| formula | space group | method | one-dimensional √⟨u²⟩ for O at 0 K [pm] | one-dimensional √⟨u²⟩ for O at 300 K [pm] | one-dimensional √⟨u²⟩ for Cu at 0 K [pm] | one-dimensional √⟨u²⟩ for Cu at 300 K [pm] | one-dimensional √⟨u²⟩ for Se at 0 K [pm] | one-dimensional √⟨u²⟩ for Se at 300 K [pm] |
|---|---|---|---|---|---|---|---|---|
| YCuOSe | P4/nmm | r2SCAN | 5.3 | 7.9 | 5.8 | 14.2 | 4.3 | 9.6 |